{"compound": "orthorhombic CuGa₁₄TaN₁₆", "space_group": "Pmm2", "method": "r²SCANh", "computed bandgap energy [eV]": 1.16}
{"compound": "orthorhombic Cu₂CdSnS₄", "space_group": "Fmm2", "method": "MACE-MPA-0 (machine-learned potential)", "average volume per atom [Å^3/atom]": 21.8}
{"compound": "Ca3Mn2WO9", "space_group": "P21/c", "method": "r²SCAN+U", "remark": "the magnetic order is undecided", "largest atomic magnetic moment [μ_B]": 3.42, "volume magnetization μ0M [T]": 0.54, "energy of the lowest non-ferromagnetic order relative to the ferromagnetic state [meV per magnetic atom]": 2}
{"compound": "cubic Sc₃ZnN", "space_group": "Pm3̄m", "method": "DFT (r2SCAN)", "remark": "has imaginary modes; may be too low, without LO-TO splitting", "phonon cutoff frequency [cm-1]": 534}
{"compound": "rhombohedral CdIn₆Br₈", "space_group": "R3̄", "method": "r²SCAN+rVV10", "Cd-site Vzz [×10²¹ V/m²]": 0.33, "EFG asymmetry parameter η at the Cd site": 0.00, "In-site Vzz [×10²¹ V/m²]": -3.97, "EFG asymmetry parameter η at the In site": 0.48, "unsigned quadrupole coupling constant (QCC) of In [MHz]": 74.2, "maximum indium nuclear quadrupole resonance (NQR) frequency [MHz]": 12.1}
{"compound": "tetragonal Al₂SbO₆", "space_group": "P4₂/mnm", "method": "DFT (r2SCAN)", "absorption cross section per unit volume of a small sphere in water from 400 to 700 nm [μm²/μm³]": 7.0, "absorption cross section per unit volume of a small sphere in water from 700 to 1350 nm [μm²/μm³]": 11}
{"compound": "tetragonal Zr₃MoRh₂", "space_group": "P4/mmm", "method": "DFT (r2SCAN)", "mean interband ε″ (800–2500 nm)": 48}
{"compound": "monoclinic K₂TiS₃", "space_group": "C2/c", "method": "r²SCAN+rVV10", "Pugh's ratio B/G": 2.48, "longitudinal speed of sound [km s⁻¹]": 4.46, "transverse wave speed cT [km s⁻¹]": 2.29, "mean sound velocity vm [km s⁻¹]": 2.56, "T_Debye [K]": 258, "minimum lattice thermal conductivity [W/m-K]": 0.57}
{"compound": "monoclinic BiVO₄", "space_group": "C2", "method": "DFT (r2SCAN)", "magnetization M [μB/atom]": 0.00}
{"compound": "orthorhombic Ti₂ZnN(001) surface", "space_group": "Cmcm", "method": "r²SCAN+rVV10", "surface energy σ [J/m²]": 2.05}
{"compound": "monoclinic La₂Gd₂Cu₂TiO₁₀", "space_group": "P2₁/c", "method": "HSE06, on the structure from r²SCAN+U, of the electrons alone, at long wavelengths", "RI": 2.210, "refractive index anisotropy (Δn)": 0.147}
{"compound": "monoclinic C₁₀H₁₄F₃NO₃S", "space_group": "P2₁", "method": "hybrid DFT (HSE06)", "computed Eg^dir [eV]": 4.04, "bandgap calculated with spin–orbit coupling (SOC) [eV]": 4.04}
{"compound": "rhombohedral ZrTiSnS₆", "space_group": "R3̄", "system": "ordered R3̄ structure with 0% unlike-atom pairs", "method": "PET-OMAD-S+D3(BJ) (machine-learned potential)", "remark": "doubtful: it relaxed to a cell whose proportions differ from the given one's by over 8%", "relative energy E_rel (reference: R3 ordering) [meV/atom]": -18.80}
{"compound": "NbOsTe4", "space_group": "Pmn21", "method": "r²SCAN+rVV10", "average volume of osmium atoms by Bader partitioning [Å³]": 18.7, "average volume of niobium atoms by Bader partitioning [Å³]": 14.5, "average volume of tellurium atoms by Bader partitioning [Å³]": 30.8}
{"compound": "Fe4NiRh", "space_group": "P3m1", "method": "DFT (r2SCAN)", "elastic shear modulus [GPa]": 80, "Young modulus [GPa]": 209}
{"compound": "cubic Ag₃PS₄", "space_group": "P4̄3n", "method": "r²SCAN+SOC", "remark": "The undoped crystal's own electrons and holes change the coefficient by 10 μV/K or more up to 10¹⁸ per cm³ at 900 K, and the second set's often at heavier doping and lower temperature too. Those values hang on the gap, and on giving electrons and holes the same relaxation time. r2SCAN usually makes a gap too narrow. HSE06 gives these bands a gap of 1.86 eV", "Seebeck coefficient α at 900 K without doping [uV/K]": -376}
{"compound": "Cs2RbWF6", "space_group": "Fm-3m", "method": "hybrid DFT (HSE06)", "computed bandgap energy [eV]": 2.76}
{"compound": "tetragonal La₂CoN₂", "space_group": "I4/mmm", "method": "DFT (r2SCAN)", "formation energy per atom [eV atom⁻¹]": -1.17}
{"compound": "rhombohedral Sr₃Pd₇Ga₂", "space_group": "R3̄m", "method": "DFT (r2SCAN)", "reflectivity (450 nm) [%]": 51, "reflectivity (550 nm) [%]": 57, "reflectivity (633 nm) [%]": 58, "reflectivity (650 nm) [%]": 57}
{"compound": "tetragonal SmPd₂Ge₂", "space_group": "I4/mmm", "method": "DFT (r2SCAN)", "ρλ along the worst axis [×10⁻¹⁶ Ω m²]": 15.1}
{"compound": "monoclinic C₃H₆N₂O₄", "space_group": "P2₁/c", "method": "r²SCAN+rVV10 shifted to the HSE06 gap", "direct absorption onset at α = 1 μm⁻¹ [eV]": 5.59, "computed onset energy in excess of the band gap Eg [eV]": 0.05, "direct absorption onset at α = 10 μm⁻¹ [eV]": 5.79, "direct-transition absorption coefficient α(589 nm) [per μm]": 0.00, "η_max of an ideal 0.5 μm thick solar cell (direct transitions only) [%]": 0.0}
{"compound": "hexagonal Al₃PAs₂", "space_group": "P6₃mc", "method": "M11-L", "harmonic mean of the directional hole effective masses [m0]": 0.431}
{"compound": "CuPtAl2", "space_group": "Pmmm", "method": "DFT (PBEsol)", "remark": "without LO-TO splitting", "highest optical phonon frequency at Γ [cm-1]": 369}
{"compound": "CdZnSeS", "space_group": "P3m1", "system": "holes", "method": "HSE06+SOC", "maximum PF/τ at room temperature with a Seebeck coefficient of at least 100 μV/K in magnitude [×10¹⁰ W/(m K² s)]": 3.9, "maximum PF/τ at 600 K with a Seebeck coefficient of at least 100 μV/K in magnitude [×10¹⁰ W/(m K² s)]": 14}